Calculated properties

MnBa2Si2O7 (space group P42/mnm) / HSE06 / theoretical smallest valence-to-conduction band separation at the same k-point 4.55 eV
U3Cs2Se8 (space group C2/m) / r2SCAN+rVV10 / density-of-states mass of conduction electrons 3.6 m_0 / effective conduction band density of states (300 K) 1.7e+20 cm^-3 / spacing of the two lowest conduction bands in the spin channel of the CBM 0.33 eV / exchange splitting between the conduction band minima of the two spin channels 0.35 eV / hole mass 1.3 m_0 / density of states effective mass of holes 2.8 m_0
C8H18Si2 (space group P21/c) / r2SCAN+rVV10 / B_0 9 GPa
BiMgO3 (space group R3) / HSE06 / theoretical largest energy gap near the Fermi level 2.160 eV / theoretical gap between the highest occupied and lowest unoccupied levels 2.160 eV
SnHgCuAgS4 (space group I-4), +1.5% biaxial strain parallel to (100) / vdW-DF2 / volume 26.2 Å^3/atom
Mg2Cu/6H-SiC(0001) interface / r2SCAN / interfacial energy 1.31 J/m2
InWOF2 (space group P4/mmm) / r2SCAN+U / magnitude of the spin contribution to the tungsten magnetic moment in the presence of SOC 1.38 μB
Mg2Ag3F7 (space group I4/mmm) / r2SCAN / modulus of rigidity 17.6 GPa / Young's modulus (Y) 49.4 GPa / negative ratio of transverse to axial strain 0.40 / crystal density 5.52 g/cc / bulk modulus under hydrostatic loading 84.7 GPa / elastic anisotropy (universal index) 8.4
SnPd6B2 (space group C2/m) / r2SCAN / volume 14.5 Å^3/atom
Rh2InLi3O6 (space group C2/m) / r2SCAN / bandgap (r2SCAN, SOC not included) 2.03 eV
Rb2PtF6 (rubidium hexafluoroplatinate(IV)) (space group Fm-3m) / LDA / volume 15.6 Å^3/atom
Pu2AgK3O9 (space group P-3m1) / r2SCAN / closest Pu–O contact distance 1.93 angstrom / closest Ag–O contact distance 2.32 angstrom / closest K–O contact distance 2.95 angstrom
Ti5Si (space group R32) / r2SCAN / ρλ along the worst axis 24.1 ×10⁻¹⁶ Ω m²
AuRbS (space group Cmcm) / r2SCAN+rVV10 / centroid of the Rb-projected phonon DOS 74 cm⁻¹ / centroid of the Au-projected phonon DOS 75 cm⁻¹ / centroid of the S-projected phonon DOS 246 cm⁻¹
Pt2MgSrSi2 (space group P-3m1) / vdW-DF-cx / DOS within ~0.2 eV of E_F 0.388 states/eV per atom
VRuAlO5 (space group P2/c) / r2SCAN+U / crystal density 5.65 g/cc / decomposition energy ΔE_d (compound minus competing phases) 26 meV atom⁻¹ / total DOS at the Fermi energy 0.11 per eV per atom
Al2S3 (aluminium sulfide) (space group Cmc21) / r2SCAN+rVV10 and r2SCAN / maximum thickness-shear electromechanical coupling coefficient k² 1.9 % / maximum effective transverse piezoelectric coefficient e_31,f 0.36 C/m2 / largest piezoelectric energy harvesting (PEH) figure of merit 1.4 GPa
hexagonal BN(0001) on top of GaS(0001) / r2SCAN+rVV10 with HSE06 band edges / valence band offset ΔE_v (positive if lower in GaS) -0.0861 eV / conduction band offset ΔE_c (positive if lower in GaS) 3.15 eV
InAuPdZr (space group F-43m), +1% biaxial strain parallel to (111) / HSE06 / DOS within ~0.2 eV of E_F 0.325 states/eV per atom / mean Fermi speed 7.733 10⁵ m/s
MgCd3O4 (space group P-4m2) / HSE06 / theoretical lowest direct band-gap energy E_dir 1.561 eV
LaYCu4Sn4 (space group P4mm) / r2SCAN / closest Cu–Sn contact distance 2.49 angstrom / closest Y–Cu contact distance 3.27 angstrom / closest La–Sn contact distance 3.38 angstrom
PdZnY2O6 (space group P21/c) / r2SCAN / energy above the convex hull 24 meV atom⁻¹ / E_coh per atom 5.54 eV/atom / crystal density 6.45 g/cc
Ca2SrBaTe4(1 0 -1) (space group P2/m), terminated by BaCaTe2 over Te, from the bulk band edges / HSE06 / E_vac − E_CBM 2.39 eV
VN(100)/LiF(100) junction / r2SCAN+rVV10 / shortest nearest-neighbor distance across the interface 2.10 angstrom / interface dipole barrier 1.70 eV